Compound; Theory; Remark; Hole barrier [eV]; expt.
crystalline Cu3Ru on top of a-Al2O3, with 2 interfacial O atoms per nm²; r2SCAN with HSE06 band edges; "a learned potential made the glass; doubtful"; 2.903; -
Pt (111) on PbI2 (0001) [4H polytype]; r2SCAN+rVV10 with HSE06 band edges; this method failed a lab check: a barrier's change between two metals on one substrate; 1.80; -
ZrSi3 on top of a-ZrO2; r2SCAN with HSE06 band edges; "a learned potential made the glass; doubtful"; 4.011; -
crystalline TaZrC2 on top of a-HfSiO4, with 7 interfacial O atoms per nm²; r2SCAN with HSE06 band edges; "a learned potential made the glass; doubtful"; 4.733; -
MoSi on top of a-HfO2; r2SCAN with HSE06 band edges; "a learned potential made the glass; doubtful"; 3.826; -
largely disordered Mg3Mo on top of a-HfO2, with 4.5 interfacial O atoms per nm²; r2SCAN with HSE06 band edges; "a learned potential made the glass; doubtful"; 4.474; -
a-Al0.8Zr0.2O1.6 on a GaN substrate; r2SCAN with hybrid band edges; a learned potential made the glass; 1.23; -
Ca on top of a-Al2O3; r2SCAN with HSE06 band edges; "a learned potential made the glass; doubtful"; 5.105; -
a-Si0.6Zn0.4O1.6 on a 1L-WSe2 substrate; r2SCAN with hybrid band edges; "a learned potential made the glass; this method failed its lab check"; 4.145; -
amorphous ScYO3 on GaN; r2SCAN with hybrid band edges; a learned potential made the glass; 1.239; -
crystalline NbScN2 on top of a-Al2O3; r2SCAN with HSE06 band edges; "a learned potential made the glass; doubtful"; 4.985; -
a-Y0.9Er0.1O1.5 on a 4H-SiC substrate; r2SCAN with hybrid band edges; "a learned potential made the glass; 4f levels left out"; 2.70; -
crystalline HfTiC2 on top of a-Al2O3, with 2 interfacial O atoms per nm²; r2SCAN with HSE06 band edges; "a learned potential made the glass; doubtful"; 4.49; -
crystalline HfTi on top of a-ZrO2; r2SCAN with HSE06 band edges; "a learned potential made the glass; doubtful"; 4.244; -
TiGa3 (112) on orthorhombic BiVO4 (010); r2SCAN+rVV10 with HSE06 band edges; this method failed a lab check: a barrier's change between two metals on one substrate; 3.22; -
amorphous Tb0.9B0.1O1.5 on 4H-SiC; r2SCAN with hybrid band edges; "a learned potential made the glass; 4f levels left out"; 2.704; -
Ta3Mo on top of a-HfO2; r2SCAN with HSE06 band edges; "a learned potential made the glass; doubtful"; 4.116; -
CuSi on top of a-HfO2; r2SCAN with HSE06 band edges; "a learned potential made the glass; doubtful"; 3.952; -
P63/mmc Hf2S(10-10) on P3121 BiPO4(0001); r2SCAN+rVV10 with HSE06 band edges; this method failed a lab check: a barrier's change between two metals on one substrate; 3.82; -
Au/InAs (001) Schottky junction; r2SCAN with HSE06 band edges; "this method failed a lab check: a barrier's change between two contacts on one III–V crystal; this method failed a lab check: a barrier's change between two nitrides or other such compounds on Si or Ge"; 0.63; Au on InAs: Schottky barrier for holes 0.47 eV (interface Fermi level above valence band maximum)